First-principles data

r²SCAN with HSE06 band edges predicts that a $\mathrm{V_{Pt}}$ center in Zr$_2$Pt$_2$GaSb (I-42d, tetragonal) has a transition level above valence band (0/-1) of 1.20 eV and a transition level below conduction band (0/-1) of 0.20 eV.
DD-RSH-CAM predicts that a $\mathrm{Ca_{Sb}}$ center in CaAgSbTe$_3$ (P2$_1$/m, monoclinic) has a transition level above valence band (0/-1) of 0.00 eV and a transition level below conduction band (0/-1) of 1.23 eV.
HSE06 gives a $\mathrm{S_{P}}$ center in ZnP$_4$ (P4$_1$2$_1$2, tetragonal) (8b (0.01, 0.9, 0.13)) a transition level above valence band (+1/-1) of 1.15 eV and a transition level below conduction band (+1/-1) of 0.40 eV.
r²SCAN+rVV10 with HSE06 band edges predicts that F on Te's site in LaGaTe2 (P21/m) (site 2e at 0.7 0.25 0.42) (remark: further charges may be stable) has a transition level above valence band (+1/-1) of 1.12 eV and a transition level below conduction band (+1/-1) of 0.40 eV.